Within DFT (r2SCAN), Ag₂Au₆InSb in C2 is found to have a formation energy of -0.05 eV per atom.
Within DFT-PBEsol, SrMg₃O₄ in Pm3̄m is found to have a formation energy of -2.45 eV per atom.
Sc₄CoZnAlGa in R3̄m (superlattice with 2/2 periodicity) was studied in DFT-PBEsol, where its formation energy equals -0.46 eV per atom.
TiRu₂IrAl₂ in Cmmm was studied in DFT (r2SCAN), where its formation energy equals -0.94 eV per atom.
NaLiTa₂S₄ in P3̄m1 was studied in DFT (r2SCAN), where its formation energy equals -1.41 eV per atom.
YRhCd₄ in F4̄3m was studied in DFT-PBEsol, where its formation energy equals -0.18 eV per atom.
Within DFT-PBEsol, GaB₄As₃PSb in P1 is found to have a formation energy of 0.01 eV per atom.
Within DFT (r2SCAN), SrNi4As2 in R-3m is found to have a formation energy of -0.50 eV per atom.
VMoF₆ in R3̄ was studied in DFT-PBEsol, where its formation energy equals -2.52 eV per atom.
Within DFT (r2SCAN), MoPO₄·H₂O in C2/c is found to have a formation energy of -1.78 eV per atom.
CaFe2O4-type BaEr₂O₄ was studied in hybrid DFT (HSE06), where its formation energy equals -3.45 eV per atom.
Within DFT (r2SCAN), hexagonal pentatitanium trisilicide is found to have a formation energy of -0.80 eV per atom. Experimentally, Ti5Si3 (P63/mcm) has a formation enthalpy of -579 kJ/mol (hexagonal).